Rb4AuH3 in Pmmm, no. 47 | r2SCAN+rVV10 | cell volume V 246.2 Å³ | number of atoms in the cell 8
SrSb2SeF in P21/m, no. 11 | r2SCAN+rVV10 | cell volume V 244.0 Å³ | number of formula units Z 2